Simulation summary

crystal  space group  system  theory  result
orthorhombic barium antimonide Ba5Sb4  Cmce  (1 0 0) facet, Sb termination above 2 Ba  r2SCAN+rVV10  Δz of surface Sb (positive away from the slab center) -0.12 Å
cubic holmium nickel antimonide HoNiSb  F-43m  -  r²SCAN  electron–LO-phonon coupling constant α_e 0.211; conduction-band polaron binding energy 5.0 meV; hole–LO-phonon Fröhlich coupling α_h 0.127; hole polaron binding energy 3.0 meV; hole polaron effective mass 0.33 mₑ; ⟨ħω_LO⟩ 24 meV